DFT results

Sr6SeTe3S2 in C2 | PET-MAD-S 1.6 (machine-learned potential) | unit cell volume (24 atoms): 789.7 Å³ | volume per atom: 32.90 Å³
TiNbN2 in R-3m | DFT (PBE) | unit cell volume (hexagonal axes, 12 atoms): 122.3 Å³